{"formula": "cubic intermetallic TcBe22", "sg": "Fd-3m", "xc": "r2SCAN", "S_vib(50 K) [J/(mol K)]": 2, "S_vib(100 K) [J/(mol K)]": 21, "S_vib(200 K) [J/(mol K)]": 115, "S_vib(298 K) [J/(mol K)]": 237, "S_vib(600 K) [J/(mol K)]": 547, "S_vib(1000 K) [J/(mol K)]": 819}